Computed values

We ran HSE06+D3 on CH4N2Te (space group P2_12_12) (0.5 GPa) and found that its calculated bandgap is 2.92 eV.

When enargite-type Cu3PS4 is calculated with r2SCAN, the calculated bandgap is 1.39 eV.

We ran HSE06 on NaBa3Gd3Si6O20 (space group Ama2) and found that its calculated bandgap is 6.39 eV.

We ran HSE06 on SnPbS2 (space group R-3m) and found that its calculated bandgap is 0.26 eV. Experiment gives SnPbS2 (Pnma) an optical gap of 1.05 eV.

When Ca3N2 (space group C2/m) is calculated with HSE06, the calculated bandgap is 2.42 eV. Measurements on Ca3N2 (α, anti-bixbyite, Ia-3) find a band gap of 1.55 eV.

When Ag2KRb3Sb2 (space group Pm) is calculated with r²SCAN+rVV10, the calculated bandgap is 1.44 eV.

When In3MnBr5 (space group I4/mcm) is calculated with r²SCAN+U+rVV10, the calculated bandgap is 1.91 eV.

We ran r2SCAN on TiSnSe (space group P4/nmm) and found that its calculated bandgap is 0.00 eV.

When K2H4TeO6 (space group C2/c) is calculated with HSE06, the calculated bandgap is 4.87 eV.

When BaInAlTe4 (space group P4/nbm) is calculated with r²SCAN+rVV10, the calculated bandgap is 1.30 eV.

When HgGeS3 (space group P-1) is calculated with HSE06, the calculated bandgap is 2.86 eV.

When Al2LiS3I (space group Cm) is calculated with LDA, the calculated bandgap is 2.07 eV.

When Al2Ni2LaMg (space group P-3m1) (with the lattice vectors of MgLaNi2Ga2) is calculated with HSE06, the calculated bandgap is 0.00 eV.

We ran HSE06 on Sc3Ru3BP2 (space group P-62m) and found that its calculated bandgap is 0.00 eV.

When Rb2U3Se8 (space group C2/m) is calculated with HSE06, the calculated bandgap is 0.42 eV.

We ran HISS+SOC on Al3InP2SbAs (space group Amm2) (1.5 GPa) and found that its calculated bandgap is 0.68 eV.

When Rb2NiF6 (space group Fm-3m) (on the lattice of Cs2NiF6) is calculated with LDA+SOC, the calculated bandgap is 1.70 eV.

When anti-Ruddlesden–Popper Bi2Ca4O is calculated with HLE16, the calculated bandgap is 1.16 eV.

We ran HISS on Al2Cu2S2TeSe (space group P1) and found that its calculated bandgap is 2.80 eV.

We ran PBEsol+DMFT on Sn2AuNi3 (space group P6/mmm) and found that its calculated bandgap is 0.00 eV.

We ran HSE06+D3(BJ) on CS2 (space group C2/c) and found that its calculated bandgap is 3.70 eV.

When CdSb2S4 (space group C2/m) is calculated with DD-PBE0, the calculated bandgap is 1.67 eV.

When AgLuBaSe3 (space group Cmcm) is calculated with HSE06, the calculated bandgap is 2.05 eV.

When K2BeSnSe4 (space group I-4) is calculated with HSE06, the calculated bandgap is 2.62 eV.

We ran r2SCAN on LiFeF6 (space group R-3) and found that its calculated bandgap is 2.32 eV.

We ran HSE06 on PtSr2O4 (space group Cmmm) and found that its calculated bandgap is 2.63 eV.

We ran HSE06+D3(BJ) on GaInS2Se (space group Cmc2_1) ([010] axis strained uniaxially by -2.25%) and found that its calculated bandgap is 2.35 eV.

When Sn2Y2Sr2O (space group I4/mmm) is calculated with HSE06, the calculated bandgap is 0.00 eV.

We ran LDA on Y2Zn (space group P4/mmm) and found that its calculated bandgap is 0.00 eV.

We ran GW (G0W0 from r²SCAN) on Zr2TiGeO8 (space group C222) and found that its calculated bandgap is 4.83 eV.

When C4H9CaCl2N3O11 (space group P-1) is calculated with r²SCAN+rVV10, the calculated bandgap is 4.04 eV.

We ran r2SCAN on La2Cu3Si3 (space group Amm2) and found that its calculated bandgap is 0.00 eV.